First-principles data

Crystal; Space group; System; Functional; Result
TaNbN2; P-6m2; 2 + 2 superlattice; r2SCAN; "ρ 11.59 g/cm^3; average nearest-neighbor distance 2.223 Å; unit-cell parameter a 2.944 Å; c-axis lattice parameter 11.53 Å; mean Ta–neighbor distance (6 nearest neighbors) 2.224 Å; mean Nb–neighbor distance (6 nearest neighbors) 2.233 Å"
rutile MnF2; P42/mnm; -; r2SCAN+rVV10; net spin moment 0.0 μ_B/atom